Simulation summary

We ran r2SCAN+rVV10 on Li2UAt6 [P-31m] and found that its spacing between the uppermost valence band and the next one of like spin is 0.00 eV.
We ran r2SCAN + SOC on Ba3Sb2P [P-62m] (remark: The undoped crystal's own electrons and holes change the coefficient by 10 μV/K or more up to 10¹⁹ per cm³ at 600 K and up to 10²⁰ at 900 K, and the second set's often at heavier doping and lower temperature too. Those values, of which some even have their sign reversed, hang on the gap, and on giving electrons and holes the same relaxation time. r2SCAN usually makes a gap too narrow. HSE06 gives these bands a gap of 0.62 eV) and found that its ratio of a-axis electrical conductivity to relaxation time at room temperature without doping is 0.00029 ×10¹⁸ per Ω m s, its ratio of a-axis electrical conductivity to relaxation time at 600 K without doping is 0.032 ×10¹⁸ per Ω m s, its ratio of a-axis electrical conductivity to relaxation time at 900 K without doping is 0.17 ×10¹⁸ per Ω m s, its c-axis electrical conductivity per relaxation time σ/τ of the undoped material at room temperature is 0.0030 ×10¹⁸ per Ω m s, its c-axis electrical conductivity per relaxation time σ/τ of the undoped material at 600 K is 0.41 ×10¹⁸ per Ω m s and its c-axis electrical conductivity per relaxation time σ/τ of the undoped material at 900 K is 2.9 ×10¹⁸ per Ω m s.
We ran HSE06 on scheelite-type CaWO4 (+3% [001] uniaxial strain) and found that its frequency of the lowest Γ-point optical mode (negative values denote imaginary frequencies) is 78.48 1/cm.
When YFeRuGe2 [I-4m2] is calculated with r2SCAN + SOC, the magnetocrystalline anisotropy constant is -0.54 MJ/m³ and the MCA energy is -0.29 meV per magnetic atom.
We ran r²SCAN on LaPdPtGe2 [P4/nmm] and found that its 11 component of the elastic stiffness tensor in Voigt notation is 202 GPa, its 12 component of the elastic stiffness tensor in Voigt notation is 70.5 GPa, its 13 component of the elastic stiffness tensor in Voigt notation is 108 GPa, its 33 component of the elastic stiffness tensor in Voigt notation is 178 GPa, its 44 component of the elastic stiffness tensor in Voigt notation is 52.2 GPa and its 66 component of the elastic stiffness tensor in Voigt notation is 30.6 GPa.
When TaAs(001) (I41md) deposited on MgCu2(100) (Fd-3m) is calculated with r2SCAN+rVV10, the smallest cross-interface atomic separation is 2.63 Å.
We ran PET-MAD-S 1.6 (machine-learned potential) on ScZr4Ru5 [P4/mmm] and found that its elastic constant C44 is 40.82 GPa, its νH is 0.293, its polycrystalline longitudinal elastic wave velocity vl is 5.091 km s⁻¹, its transverse elastic wave velocity in the polycrystal is 2.753 km s⁻¹ and its elastic Debye temperature θD is 353.8 K.
We ran r2SCAN+rVV10 on C12H12Cl2CuN2O10 [P-1] and found that its energy above hull (E_hull) is 583 meV/atom, its E_coh per atom is 4.47 eV atom⁻¹ and its D_calc is 2.01 g/cm3.
When Cs2MoO2S2 [C2/c] is calculated with HSE06, the calculated Eg is 3.1 eV.
We ran r²SCAN on LaAg2BiO2Se2 [P4mm] and found that its CBM effective mass is 0.21 m_0.
When Cu2FeGeTe4 [I-42m] is calculated with r2SCAN+rVV10, the Ge 4p orbital occupancy per atom is 2.4, the Te 5s orbital occupancy per atom is 1.8, the mean energy of the filled tellurium 5s states measured from the valence band edge is -11.81 eV, the Te 5p orbital occupancy per atom is 4.5 and the mean energy of the filled tellurium 5p states measured from the valence band edge is -3.37 eV.
When Y3ScMg12 [P4/mmm] is calculated with r²SCAN, the ρλ product along the least favorable axis is 14.2 ×10⁻¹⁶ Ω m².